GeSi5P2N6 (#6); GGA-PBE; unit cell volume 189.7 Å³; number of formula units Z 1
TiAgNiGa (#216); LAK; volume of the unit cell (Z = 4) 242.3 Å³; volume per atom 15.14 Å³
Pt2Bi3Sb (#4); r2SCAN meta-GGA; volume of the conventional unit cell 301.3 Å³; number of formula units Z 2
In8P7Sb (P-4m2); DFT-LDA; cell volume V (16 atoms) 414.1 Å³; volume per atom 25.88 Å³
chalcopyrite GaAlAs2; r2SCAN meta-GGA; cell volume (16 atoms) 366.8 Å³
Ti5S4 (#87); PET-OMat-S (machine-learned potential); cell volume 298.3 Å³; number of formula units Z 2; volume per atom 16.57 Å³
tungsten phosphide (#187); GGA-PBE; cell volume V (2 atoms) 29.48 Å³
Y2Ir4ZnSi3 (P-4m2); r2SCAN meta-GGA; unit-cell volume 167.5 Å³; number of formula units Z 1
Ca5Sb6P2 (#12); r2SCAN meta-GGA; conventional cell volume 785.2 Å³; number of atoms in the cell 26
SnGe14Si (R3m); GGA-PBEsol; volume of the conventional unit cell (hexagonal axes) 1120 Å³; number of formula units Z 3
lanthanum ferrite perovskite (#62); HSE06 hybrid DFT; cell volume V 242.4 Å³; number of atoms in the cell 20
K4H3F (I4/mmm); r²SCAN+D3(BJ); conventional cell volume (Z = 2) 332.3 Å³